DFT results

## rhombohedral sodium silver bromide NaAgBr2 [R-3m]
r2SCAN meta-GGA results
volume of the unit cell (hexagonal axes, Z = 3): 303.1 Å³
volume per atom: 25.26 Å³

## trigonal Cd3SSeTe [P3m1]
DFT-LDA results
volume of the unit cell: 165.6 Å³
number of formula units Z: 1
volume per atom: 27.61 Å³

## monoclinic In6Al4P7NAs2 [Pm]
r2SCAN meta-GGA results
volume of the unit cell: 457.1 Å³
number of formula units Z: 1
volume per atom: 22.85 Å³

## tetragonal zirconium iridium nickel silicide ZrIrNiSi2 [I-4m2]
HSE06 hybrid DFT results
volume of the unit cell: 143.6 Å³
number of atoms in the cell: 10

## KCuTe [Cmcm]
AM05 results
volume of the unit cell (12 atoms): 506.4 Å³

## rocksalt lead telluride
DFT (PBEsol) results
volume of the unit cell (8 atoms): 266.5 Å³

## cubic Co-Ir compound CoIr3 [Pm-3m]
r2SCAN meta-GGA results
volume of the unit cell: 53.47 Å³
number of formula units Z: 1

## FeZr2 [I4/mcm]
DFT (PBEsol) results
volume of the unit cell (Z = 4): 215.5 Å³
volume per atom: 17.96 Å³

## WMo3TeS4Se3 [Pm]
rev-vdW-DF2 results
volume of the unit cell (12 atoms): 238.4 Å³
volume per atom: 19.87 Å³

## orthorhombic Fe-Ni compound Fe5Ni3 [C222]
SevenNet-0 (machine-learned potential) results
volume of the unit cell: 181.9 Å³
number of atoms in the cell: 16

## monoclinic copper magnesium molybdenum nitride CuMgMo2N3 [Pm]
r2SCAN meta-GGA results
volume of the unit cell (70 atoms): 715.4 Å³
volume per atom: 10.22 Å³

## trigonal Zr2CN [P-3m1]
DFT (PBEsol) results
volume of the unit cell (4 atoms): 49.10 Å³
volume per atom: 12.27 Å³

## CaNiSi2 [P63/mmc]
TM results
volume of the unit cell: 134.7 Å³
number of atoms in the cell: 8
volume per atom: 16.84 Å³

## cubic Mg6NPAs2 [Fm-3m]
DFT (PBEsol) results
volume of the unit cell: 717.2 Å³
number of atoms in the cell: 40
volume per atom: 17.93 Å³

## Po2S3O [Pn-3m]
r2SCAN meta-GGA results
volume of the unit cell (12 atoms): 263.3 Å³

## TiCr2Mn [F-43m]
MACE-MPA-0 (machine-learned potential) results
volume of the unit cell: 200.9 Å³
number of formula units Z: 4

## monoclinic sodium silver chromium chloride Na2AgCrCl6 [P2_1/c]
r2SCAN+U results
volume of the unit cell (20 atoms): 438.8 Å³
volume per atom: 21.94 Å³

## rhombohedral GeGa2Te4 [R-3m]
rev-vdW-DF2 results
volume of the unit cell (hexagonal axes): 571.2 Å³
number of formula units Z: 3

## tetragonal Ta-W compound Ta2W5 [I4/mmm]
r2SCAN-L results
volume of the unit cell: 232.9 Å³
number of formula units Z: 2

## rhombohedral nickel tin telluride Ni3SnTe4 [R3m]
r2SCAN+rVV10 results
volume of the unit cell (hexagonal axes, 24 atoms): 518.6 Å³
volume per atom: 21.61 Å³

## orthorhombic Li2Te (lithium telluride) [Pnma]
r2SCAN meta-GGA results
volume of the unit cell (Z = 4): 258.2 Å³
volume per atom: 21.52 Å³

## PdIn [Pm-3m]
vdW-DF-cx results
volume of the unit cell (Z = 1): 34.94 Å³

## MnRuRhGe [F-43m]
r2SCAN meta-GGA results
volume of the unit cell: 217.9 Å³
number of atoms in the cell: 16

## trigonal TaSnSe3Te [P3m1]
rVV10 results
volume of the unit cell: 158.5 Å³
number of atoms in the cell: 6